According to optB86b-vdW, alpha-Cr2O3 has an elastic constant C33 of 336 GPa, an elastic constant C44 of 147 GPa and an elastic constant C66 of 87.3 GPa. Experimentally, Cr2O3 (R-3c) has a C33 of 362 GPa (eskolaite, 298 K) and a C44 of 159 GPa (eskolaite, 298 K). According to hybrid DFT (HSE06), YCo2NiGa4 [R-3m, no. 166] has an elastic constant C33 of 160.3 GPa, an elastic constant C44 of 66.61 GPa, a Poisson's ratio (Hill average) of 0.284, a longitudinal speed of sound in a polycrystal of 5.147 km/s, a transverse speed of sound in a polycrystal of 2.828 km/s and an elastic Debye temperature of 381.7 K.